Task: estimate the hybrid DFT (HSE06) result for LaCu<sub>2</sub>F<sub>6</sub> [C2/m].
Answer: computed gap of one spin 5.32 eV